{"compound": "SmPrO₂Cl₂", "space_group": "P4mm", "method": "DFT (r2SCAN)", "NN Sm–O separation [Å]": 2.31, "NN Pr–O separation [Å]": 2.36, "NN Pr–Cl separation [Å]": 3.08, "NN Sm–Cl separation [Å]": 3.10}
{"compound": "RhBa₆I₃Br₂", "space_group": "C2/m", "method": "r2SCAN+rVV10", "NN Ba–Rh separation [Å]": 3.02, "NN Ba–Br separation [Å]": 3.37, "NN Ba–I separation [Å]": 3.54}
{"compound": "ScZrTe3", "space_group": "C2/m", "method": "r2SCAN+rVV10", "NN Zr–Te separation [Å]": 2.88, "NN Sc–Te separation [Å]": 2.89}
{"compound": "C16H12CoN2O6", "space_group": "P21/c", "method": "r2SCAN+rVV10", "NN H–O separation [Å]": 0.98, "NN H–C separation [Å]": 1.08, "NN N–C separation [Å]": 1.16, "NN C–O separation [Å]": 1.25, "minimum C–C interatomic distance [Å]": 1.38, "NN Co–O separation [Å]": 2.02}
{"compound": "Ho2Ti2O5S2", "space_group": "I4/mmm", "method": "DFT (r2SCAN)", "NN Ti–O separation [Å]": 1.80, "NN Ho–O separation [Å]": 2.42, "NN Ho–S separation [Å]": 2.80}
{"compound": "HoYN2", "space_group": "R-3m", "method": "DFT (r2SCAN)", "NN Ho–N separation [Å]": 2.43, "NN Y–N separation [Å]": 2.44}
{"compound": "SnZn₂La₂", "space_group": "Cmmm", "method": "DFT (r2SCAN)", "minimum Zn–Zn interatomic distance [Å]": 2.52, "NN Zn–Sn separation [Å]": 2.78, "minimum La–La interatomic distance [Å]": 3.16}
{"compound": "Pd₂IrCa₈", "space_group": "Cm", "method": "DFT (r2SCAN)", "NN Ca–Pd separation [Å]": 2.84, "NN Ca–Ir separation [Å]": 2.93}
{"compound": "Cu6In", "space_group": "R-3", "method": "DFT (r2SCAN)", "minimum Cu–Cu interatomic distance [Å]": 2.44, "minimum In–In interatomic distance [Å]": 2.64}
{"compound": "Pt₄YCa₃", "space_group": "I4/mmm", "method": "DFT (r2SCAN)", "NN Ca–Pt separation [Å]": 2.97, "NN Y–Pt separation [Å]": 2.97}
{"compound": "Lu₄Ca₃O₉", "space_group": "R3", "method": "DFT (r2SCAN)", "NN Lu–O separation [Å]": 2.15, "NN Ca–O separation [Å]": 2.29}
{"compound": "SiH2Br2", "space_group": "Fdd2", "method": "r2SCAN+rVV10", "NN Si–H separation [Å]": 1.47, "NN Si–Br separation [Å]": 2.22}